Calculated properties

Fe8Pt (I4/mmm) was studied in phonons alone in PBEsol, with the spins held in order, at 300 K, where its electron MFP for e-ph scattering ℓ_e-ph(300 K) equals 12.6 nm and its phonon-limited electrical resistivity at room temperature equals 9.11 μΩ cm.